Simulation summary

r2SCAN+U shifted to the HSE06 gap run on CCrNa₃O₇Si (No. 11) finished: refractive index for 589 nm light polarised parallel to the b-axis = 1.62, RI at 589 nm (vibration direction 14° from a) = 1.65, index of refraction at 589 nm for light polarized 12° from the c-axis = 1.70
r2SCAN shifted to the HSE06 gap run on AtCl₂Li₃ (No. 44) finished: n (E ∥ a, λ = 589 nm) = 1.80, refractive index for 589 nm light polarised parallel to the b-axis = 1.78, index of refraction along c at a wavelength of 589 nm = 1.80
r2SCAN+U shifted to the HSE06 gap run on La₄Mn₃O₁₂Ti (No. 2) finished: refractive index at 589 nm in a direction 43° from the b axis = 2.35, RI at 589 nm (vibration direction 43° from a) = 2.74, n(589 nm) nearly ⊥ ab = 3.40
r2SCAN shifted to the HSE06 gap run on GeK₂O₆Rh₂ (No. 12) finished: refractive index n for 589 nm light polarised normal to (001) = 1.93, refractive index for 589 nm light polarised parallel to the b-axis = 2.21, n (E ∥ a, λ = 589 nm) = 2.21
r2SCAN+rVV10 shifted to the HSE06 gap run on C22H8F8 (P-1) finished: refractive index at 589 nm in a direction 19° from the b axis = 1.52, RI at 589 nm (vibration direction 27° from a) = 1.99, index of refraction at 589 nm for light polarized 35° from the c-axis = 2.32
r2SCAN shifted to the HSE06 gap run on K₅OTl₃ (No. 63) finished: n (E ∥ a, λ = 589 nm) = 3.48, refractive index for 589 nm light polarised parallel to the b-axis = 2.18, index of refraction along c at a wavelength of 589 nm = 2.78
r2SCAN shifted to the HSE06 gap run on Ba3Sc2TeO9 (P63mc) finished: refractive index at 589 nm (E ⊥ c) = 1.98, index of refraction along c at a wavelength of 589 nm = 1.97
r2SCAN+rVV10 shifted to the HSE06 gap run on C₇H₁₃N₃ (No. 2) finished: index of refraction at 589 nm for light polarized 28° from the c-axis = 1.60, RI at 589 nm (vibration direction 47° from a) = 1.69, refractive index at 589 nm in a direction 34° from the b axis = 1.75
r2SCAN shifted to the HSE06 gap run on Ba₂O₃Zn (No. 15) finished: n (E ∥ a, λ = 589 nm) = 1.96, index of refraction along c at a wavelength of 589 nm = 1.99, refractive index for 589 nm light polarised parallel to the b-axis = 2.01
r2SCAN+U+rVV10 shifted to the HSE06 gap run on Rb3Tl3CrCl8 (C2/m) finished: index of refraction at 589 nm for light polarized 54° from the c-axis = 1.70, RI at 589 nm (vibration direction 19° from a) = 1.73, refractive index for 589 nm light polarised parallel to the b-axis = 1.74
r2SCAN+rVV10 shifted to the HSE06 gap run on C₆H₆NO₅P (No. 43) finished: n (E ∥ a, λ = 589 nm) = 1.69, refractive index for 589 nm light polarised parallel to the b-axis = 1.85, index of refraction along c at a wavelength of 589 nm = 1.73
r2SCAN+U shifted to the HSE06 gap run on CoLiO₇P₂ (No. 4) finished: index of refraction at 589 nm for light polarized 43° from the c-axis = 1.78, refractive index for 589 nm light polarised parallel to the b-axis = 1.90, RI at 589 nm (vibration direction 25° from a) = 1.97